Calculations on monoclinic AgNCO [#11] with r2SCAN+D3(BJ)-ATM yield a volume of the conventional unit cell of 114.8 Å³, a number of atoms in the cell of 8 and a volume per atom of 14.35 Å³.
With r²SCAN, we obtain for orthorhombic In$_4$IrCoSr$_2$ [#38] a unit cell volume (Z = 2) of 382.0 Å³.
With CHGNet 0.3.0 (machine-learned potential), we obtain for In6WO12 [R-3] a unit-cell volume (hexagonal axes, Z = 3) of 730.8 Å³.
With vdW-DF, we obtain for tetragonal SnSrSe$_2$ [#123] a cell volume of 125.6 Å³ and a number of formula units Z of 1.
With HSE06, we obtain for hexagonal ZnLaGe [#194] a volume of the conventional unit cell of 139.5 Å³ and a number of atoms in the cell of 6.
Calculations on SeO2 [Pmc21] with PBE+D3(BJ) yield a unit cell volume of 176.6 Å³, a number of atoms in the cell of 12 and a volume per atom of 14.72 Å³.
Calculations on tetragonal CoFe$_5$ [#123] with r²SCAN yield a volume of the unit cell (Z = 1) of 69.42 Å³.
With HSE06, we obtain for PbAl2SnO6 [Amm2] a cell volume (Z = 2) of 224.8 Å³.
With r2SCAN+U, we obtain for monoclinic Cu$_2$PO$_4$F [#15] a unit cell volume of 689.3 Å³, a number of atoms in the cell of 64 and a volume per atom of 10.77 Å³.
With PET-MAD-S 1.6 (machine-learned potential), we obtain for orthorhombic AuKSe [#63] a conventional cell volume of 364.9 Å³ and a number of atoms in the cell of 12.
Calculations on orthorhombic NiLuSi$_3$ [#65] with r²SCAN yield a unit cell volume (20 atoms) of 312.4 Å³ and a volume per atom of 15.62 Å³.
Calculations on cubic ZnMgTl$_2$H$_6$ [#225] with PET-MAD-S 1.6 (machine-learned potential) yield a volume of the unit cell of 492.3 Å³ and a number of atoms in the cell of 40.